Simulation summary

| Compound | Space group | System | Method | Remark | Result |
|---|---|---|---|---|---|
| roquesite (CuInS2) | - | In_Cu | r2SCAN with HSE06 band edges | further charges may be stable | (+1/+2) level relative to the valence band maximum 1.14 eV; (+1/+2) level's depth below the conduction band minimum 0.05 eV; (0/+1) level relative to the valence band maximum 1.18 eV; donor ionization energy (0/+1) 0.01 eV |
| NaAlSi3As2 | R3m | - | HSE06 | - | theoretical electronic band gap 0.96 eV |
| CuAu6Al2 | Fmmm, no. 69 | - | r²SCAN | metallic, and in good metals electrons carry most of the heat | bulk modulus divided by modulus of rigidity 6.63; vl 3.42 km s⁻¹; shear wave velocity 1.21 km s⁻¹; mean acoustic wave velocity 1.38 km s⁻¹; Debye temp. 162 K; amorphous limit of the lattice thermal conductivity 0.51 W/(m K) |
| CrFeSb | F-43m, no. 216 | - | r²SCAN | - | theoretical Eg (with SOC) 0.00 eV |
| HgNiCl5 | C2/c, no. 15 | - | r2SCAN+U+rVV10 | - | V/N 22.9 Å^3/atom |
| K2SrMgBr6 | P21/c, no. 14 | - | r2SCAN+rVV10 | - | potassium electric field gradient (Vzz) -0.84 ×10²¹ V/m²; K-site field-gradient asymmetry parameter 0.40; K NQCC (absolute value) 1.22 MHz; highest nuclear quadrupole resonance frequency of potassium 0.625 MHz; strontium electric field gradient (Vzz) 0.73 ×10²¹ V/m²; Sr-site field-gradient asymmetry parameter 0.38 |
| Sr2PtAuIn4 | Amm2, no. 38 | - | r²SCAN | - | L* 78; CIE a* -2; CIELAB yellow-blue coordinate b* -3; chroma (C*ab) 4 |
| Ag2BeSiSe4 | I-4, no. 82 | - | r²SCAN | - | ωLO,max 489 cm⁻¹ |